Computed values

crystal & symmetry & method & result \\
\hline
CsYPuBr6 & P-31c & r2SCAN+U & V_zz(Cs) -2.54 ×10²¹ V/m²; cesium electric field gradient (EFG) asymmetry parameter 0.00; absolute value of eQV_zz/h at the cesium nucleus 0.211 MHz; highest Cs NQR frequency 0.045 MHz; V_zz(Y) -0.96 ×10²¹ V/m²; yttrium electric field gradient (EFG) asymmetry parameter 0.00 \\
tetragonal Ir₅Hf₄Ca & P4/mmm, tetragonal & DFT-r2SCAN & V_zz(Ca) -2.79 ×10²¹ V/m²; calcium electric field gradient (EFG) asymmetry parameter 0.00; absolute value of eQV_zz/h at the calcium nucleus 2.75 MHz; highest Ca NQR frequency 0.590 MHz \\
rhombohedral ordered Hf₀.₂₅Zr₀.₇₅V₂ & R3m, rhombohedral & DFT-r2SCAN & V_zz(Hf) 6.73 ×10²¹ V/m²; hafnium electric field gradient (EFG) asymmetry parameter 0.29; absolute value of eQV_zz/h at the hafnium nucleus 548 MHz; highest Hf NQR frequency 117 MHz \\
Bi2ZnTiO6 & P4mm & r2SCAN+rVV10 & V_zz(Zn) -1.62 ×10²¹ V/m²; zinc electric field gradient (EFG) asymmetry parameter 0.00; absolute value of eQV_zz/h at the zinc nucleus 4.77 MHz; highest Zn NQR frequency 1.43 MHz; V_zz(Ti) -1.10 ×10²¹ V/m²; titanium electric field gradient (EFG) asymmetry parameter 0.00 \\
C19H10BrCl3O & P-1 & r2SCAN+rVV10 & V_zz(O) -17.8 ×10²¹ V/m²; oxygen electric field gradient (EFG) asymmetry parameter 0.24; absolute value of eQV_zz/h at the oxygen nucleus 11.0 MHz; highest O NQR frequency 3.27 MHz; V_zz(Br) 73.2 ×10²¹ V/m²; bromine electric field gradient (EFG) asymmetry parameter 0.12 \\
triclinic Li₃BP₂O₈ & P1̄, triclinic & DFT-r2SCAN & V_zz(B) 0.31 ×10²¹ V/m²; boron electric field gradient (EFG) asymmetry parameter 0.75; absolute value of eQV_zz/h at the boron nucleus 0.308 MHz; highest B NQR frequency 0.168 MHz \\
tetragonal Sn₄Ni₈MgSr & I422, tetragonal & DFT-r2SCAN & V_zz(Sr) 10.5 ×10²¹ V/m²; strontium electric field gradient (EFG) asymmetry parameter 0.00; absolute value of eQV_zz/h at the strontium nucleus 77.6 MHz; highest Sr NQR frequency 12.9 MHz; V_zz(Mg) 2.42 ×10²¹ V/m²; magnesium electric field gradient (EFG) asymmetry parameter 0.00 \\
BiAsO4 & P21/c & DFT-r2SCAN & V_zz(Bi) -5.90 ×10²¹ V/m²; bismuth electric field gradient (EFG) asymmetry parameter 0.69; absolute value of eQV_zz/h at the bismuth nucleus 60.2 MHz; highest Bi NQR frequency 9.64 MHz; V_zz(As) -6.22 ×10²¹ V/m²; arsenic electric field gradient (EFG) asymmetry parameter 0.98 \\
rhombohedral Ni₂Ca₃ & R3̄, rhombohedral & DFT-r2SCAN & V_zz(Ni) -0.66 ×10²¹ V/m²; nickel electric field gradient (EFG) asymmetry parameter 0.45; absolute value of eQV_zz/h at the nickel nucleus 2.59 MHz; highest Ni NQR frequency 1.34 MHz \\
hexagonal Sc₄C₂PS & P6̄m2, hexagonal & DFT-r2SCAN & V_zz(C) 0.03 ×10²¹ V/m²; V_zz(P) -8.86 ×10²¹ V/m²; phosphorus electric field gradient (EFG) asymmetry parameter 0.00; V_zz(S) 2.10 ×10²¹ V/m²; sulfur electric field gradient (EFG) asymmetry parameter 0.00; absolute value of eQV_zz/h at the sulfur nucleus 3.52 MHz \\
tetragonal ordered Zr₀.₅Ti₀.₅Rh & P4/mmm, tetragonal & DFT-r2SCAN & V_zz(Zr) -7.15 ×10²¹ V/m²; zirconium electric field gradient (EFG) asymmetry parameter 0.00; absolute value of eQV_zz/h at the zirconium nucleus 30.4 MHz; highest Zr NQR frequency 9.12 MHz; V_zz(Ti) 0.98 ×10²¹ V/m²; titanium electric field gradient (EFG) asymmetry parameter 0.00 \\
Ta5VRh2 & P-4m2 & DFT-r2SCAN & V_zz(V) -0.50 ×10²¹ V/m²; vanadium electric field gradient (EFG) asymmetry parameter 0.00; absolute value of eQV_zz/h at the vanadium nucleus 0.625 MHz; highest V NQR frequency 0.134 MHz; V_zz(Rh) 1.72 ×10²¹ V/m²; rhodium electric field gradient (EFG) asymmetry parameter 0.40 \\